Computed values

trigonal Na2SrO2 (P-3m1, no. 164)
functional: PBEsol
C33: 93.86 GPa
C44: 48.99 GPa
ν (Hill average): 0.235
longitudinal wave speed cL in a polycrystal: 5.774 km s⁻¹
S-wave velocity of the polycrystalline material: 3.397 km s⁻¹
elastic-constant Debye temperature TD: 454.0 K

cubic Cr (elemental chromium) (Im-3m, no. 229)
functional: r2SCAN+D3
C33: 324 GPa
C44: 111 GPa
C66: 111 GPa
measured: C44 99 GPa (bcc, 298 K)